Simulation summary

Q: What does r2SCAN+rVV10 give for CdBiSb (P1)?
A: The mean Bader charge on cadmium atoms is 0.25 e, the mean Bader charge on bismuth atoms is 0.02 e and the mean Bader charge on antimony atoms is -0.27 e.

Task: estimate the r2SCAN+rVV10 result for Np2RbS4 (P2/m, No. 10).
Answer: magnetisation μ0M 0.37 T and degree of spin polarisation at the Fermi energy 100 %

Q: What does r2SCAN+rVV10 give for C9H6FeO8 (P-1, No. 2)?
A: The 3d orbital population per Fe atom (occupied states) is 6.8, the Fe 3d-band center vs. VBM (occupied states) is -2.68 eV, the 1s orbital population per H atom (occupied states) is 0.6, the H 1s-band center vs. VBM (occupied states) is -5.35 eV, the 2p orbital population per C atom (occupied states) is 2.3 and the C 2p-band center vs. VBM (occupied states) is -6.01 eV.

Q: What does r2SCAN+SOC give for Pb4Sn2Sb2O13 (Imm2)?
A: The valence-band spin splitting Δv is 2 meV and the spin splitting ΔCB is 0.00 meV.

Task: estimate the r2SCAN meta-GGA result for Ni3Sc4 (C2/m, No. 12).
Answer: Sc–Ni nearest-neighbor distance 2.49 Å

Q: What does GW (G0W0@r2SCAN) give for ordered Ba0.75Sr0.25O (Cmmm, No. 65)?
A: The computed band gap is 3.96 eV.

Q: What does r2SCAN meta-GGA give for Al4Be6NaSbO15 (R3m, No. 160)?
A: The net magnetization is 0.00 μ_B/atom.

Q: What does r2SCAN meta-GGA give for W2TiSi6 (C222, No. 21)?
A: The stiffness matrix element C44 is 158 GPa, the stiffness matrix element C55 is 156 GPa and the stiffness matrix element C66 is 162 GPa.

Q: What does r2SCAN+rVV10 give for Hf3Te5 (R-3m, No. 166)?
A: The net magnetization is 0.00 μ_B/atom.

Q: What does r2SCAN meta-GGA give for Cu2Ni4Ca3 (C2/m, No. 12)?
A: The computed band gap is 0.00 eV.

Q: What does r2SCAN+rVV10 give for HgK2Rb2P2 (R-3m, No. 166)?
A: The computed Eg^dir (with SOC) is 1.18 eV.

Q: What does r2SCAN meta-GGA give for Na2ZnSi3O8 (P21)?
A: The stiffness matrix element C11 is 100 GPa, the stiffness matrix element C12 is 38.3 GPa, the stiffness matrix element C13 is 39.3 GPa, the stiffness matrix element C22 is 104 GPa, the stiffness matrix element C23 is 13.2 GPa and the stiffness matrix element C33 is 87.1 GPa.

Q: What does HSE06 hybrid DFT give for Mg2MnO2(BO3) (Pbam)?
A: The computed band gap is 2.92 eV.

Task: estimate the DFT (PBEsol) result for PdCoSrO6 (P-31m, No. 162) (-1% uniaxial deformation along [0001]) (remark: doubtful: two programs disagree under PBEsol).
Answer: electronic DOS in a window of about ±0.4 eV centered on the Fermi energy 0.689 states/eV per atom and spin polarization P close to the Fermi level -18.44 %

Q: What does r2SCAN meta-GGA give for InFe2Y6 (Immm, No. 71)?
A: The shortest Fe–Fe distance is 2.21 Å, the Y–Fe nearest-neighbor distance is 2.87 Å and the Y–In nearest-neighbor distance is 3.13 Å.

Task: estimate the r2SCAN+rVV10 result for ordered Hg0.125Cd0.875Te (F-43m, No. 216).
Answer: bulk modulus B0 43 GPa

Task: estimate the PET-OMat-S (machine-learned potential) result for Ti2ZrGeO8 (Cm, No. 8).
Answer: V/N 12.3 Å³ per atom

Task: estimate the r2SCAN+U result for V2HfBa3O9 (C2, No. 5) (300 K).
Answer: cutoff frequency for 50% of the phonon heat transport 63 cm-1 and cutoff frequency for 90% of the phonon heat transport 205 cm-1

Task: estimate the r2SCAN with HSE06 band edges result for the H_i defect in 15R-ZnS (R3m, No. 160) (at the chemical potential limit most favorable to the defect).
Answer: E_f(q = +1, EF = E_VBM) 0.45 eV, E_f(q = 0, EF = E_VBM) 3.00 eV and E_f(q = -1, EF = E_VBM) 4.71 eV

Task: estimate the r2SCAN+rVV10 result for P3221 SiO2(01-11) on R3m GeTe(11-20).
Answer: minimum interfacial distance 1.84 Å

Task: estimate the r2SCAN meta-GGA result for ScZrAuIn (P4mm).
Answer: DOS at the Fermi level (SOC included) 0.74 per eV per atom

Q: What does r2SCAN+rVV10 give for ScSiSe3 (R-3)?
A: The shear modulus is 20.4 GPa, the E-modulus is 50.5 GPa, the Poisson ratio (ν) is 0.24, the volumetric mass density is 4.24 g/cc, the bulk modulus under hydrostatic loading is 26.6 GPa and the universal elastic anisotropy (AU) is 3.7.

Task: estimate the r2SCAN meta-GGA result for BiAu6Ag (P4/mmm, No. 123).
Answer: real relative permittivity (n² − k²) at 633 nm -17 and absorptive part ε2 of the complex permittivity for 633 nm light 16

Task: estimate the r2SCAN+rVV10 result for Sr2Ca3As4 (P21/c) (at 600 K).
Answer: phonon frequency below which 50% of the heat is carried for a grain size of 100 nm 46 cm-1 and phonon frequency below which 90% of the heat is carried for a grain size of 100 nm 129 cm-1